Calculated properties

monoclinic Ti2V2Si3Hf (space group Pm, monoclinic)
functional: PBE
volume of the unit cell: 119.8 Å³
number of formula units Z: 1

tetragonal Ca2CuAsO4 (space group P4/mmm, tetragonal)
functional: PBE
volume of the unit cell: 103.6 Å³
number of formula units Z: 1

cubic AlB3N4 (space group P-43m, cubic)
functional: PBEsol
volume of the unit cell: 55.70 Å³
number of formula units Z: 1

MgGe2HgTe4 (space group P2/m)
functional: PBEsol
volume of the unit cell (8 atoms): 209.3 Å³
volume per atom: 26.17 Å³

Hf2Au3Li (space group P4mm)
functional: r2SCAN+D3(BJ)
volume of the unit cell (6 atoms): 105.9 Å³
volume per atom: 17.65 Å³

tetragonal AlBSb2 (space group P-4m2, tetragonal)
functional: PBE
volume of the unit cell: 97.03 Å³
number of formula units Z: 1
volume per atom: 24.26 Å³

rhombohedral La2IrCl (space group R-3m, rhombohedral)
functional: r2SCAN+rVV10
volume of the unit cell (hexagonal axes, 12 atoms): 335.0 Å³

rhombohedral Tl2Ba2O3 (space group R-3m, rhombohedral)
functional: r2SCAN+rVV10
volume of the unit cell (hexagonal axes, 21 atoms): 459.9 Å³